First-principles data

Formula	Space group	Theory	Result
Al2NP	P-6m2	rev-vdW-DF2	unit cell volume (Z = 1) 81.19 Å³
rhombohedral PtPd3Ga4	#146	SevenNet-l3i5 (machine-learned potential)	unit cell volume (hexagonal axes) 366.5 Å³; number of formula units Z 3
tetragonal GeSiO4	#113	SevenNet-l3i5 (machine-learned potential)	unit cell volume 105.6 Å³; number of formula units Z 2
TaMo	Pm-3m	PBEsol	unit cell volume 32.66 Å³; number of formula units Z 1
CaPb2As2O6	C2/m	r2SCAN	unit cell volume 357.9 Å³; number of formula units Z 2
rhombohedral Ca2ZnWO6	#146	HSE06	unit cell volume (hexagonal axes, Z = 3) 360.6 Å³
orthorhombic BiPSe4	#63	PBEsol	unit cell volume (24 atoms) 690.7 Å³
triclinic Gd8Cr7O24	#2	r2SCAN	unit cell volume 443.8 Å³; number of formula units Z 1